DFT results

Within r2SCAN, the Ni3Ge/Si(110) metal-semiconductor junction is found to have an interfacial energy of 0.324 J m⁻².

the TiSb2/4H-SiC(0001) metal-semiconductor junction was studied in r2SCAN, where its interfacial energy equals 1.90 J m⁻².